PET-OMat-S (machine-learned potential) run on orthorhombic Co3 Fe1 Ni2 (Amm2, No. 38) finished: unit cell volume = 128.1 Å³, number of atoms in the cell = 12
HSE06 run on Ru3Cu2 (R-3m) finished: volume of the unit cell (hexagonal axes, 15 atoms) = 195.3 Å³
optPBE-vdW run on tetragonal C1 In2 Ru2 Y1 (P4/mmm, No. 123) finished: cell volume V = 108.5 Å³, number of formula units Z = 1, volume per atom = 18.08 Å³
r²SCAN run on cubic Cu4 Ir1 W1 (F-43m, No. 216) finished: cell volume (Z = 4) = 294.1 Å³
r²SCAN+rVV10 run on monoclinic C8H24Br2N4 (P21/c, No. 14) finished: unit cell volume (76 atoms) = 660.4 Å³
SCAN run on rhombohedral ordered Sn0.25Si0.75 (R3m, No. 160) finished: volume of the conventional unit cell (hexagonal axes) = 281.0 Å³, number of atoms in the cell = 12, volume per atom = 23.41 Å³
r²SCAN run on orthorhombic Au1 V1 (Pmma, No. 51) finished: cell volume (4 atoms) = 60.44 Å³
PBEsol run on monoclinic Mg1 S6 Sr5 (C2/m, No. 12) finished: volume of the unit cell = 602.4 Å³, number of atoms in the cell = 24, volume per atom = 25.10 Å³
PBE+U run on Sr3CrAlO6 (R-3c) finished: unit cell volume (hexagonal axes, Z = 6) = 875.2 Å³, volume per atom = 13.26 Å³
PBEsol run on tetragonal Al5 Co4 Nb1 (P4/mmm, No. 123) finished: unit cell volume (10 atoms) = 122.5 Å³
r²SCAN run on monoclinic C4 V1 W2 Zr1 (C2/m, No. 12) finished: unit cell volume = 171.4 Å³, number of atoms in the cell = 16
PBEsol run on monoclinic Pb5 Se6 Zn1 (C2/m, No. 12) finished: volume of the conventional unit cell (Z = 2) = 644.1 Å³
vdW-DF2 run on hexagonal Ge3 Lu5 (P63/mcm, No. 193) finished: cell volume (16 atoms) = 393.1 Å³
r²SCAN run on fluorite-type Al2Pt (Fm-3m, No. 225) finished: cell volume (12 atoms) = 205.4 Å³, volume per atom = 17.12 Å³
SevenNet-l3i5 (machine-learned potential) run on monoclinic Ag2 Cu1 Ir9 (Pm, No. 6) finished: unit cell volume = 178.9 Å³, number of formula units Z = 1
PBEsol run on tetragonal B1 Ge1 Li1 O4 (I-4, No. 82) finished: volume of the conventional unit cell = 140.5 Å³, number of atoms in the cell = 14, volume per atom = 10.04 Å³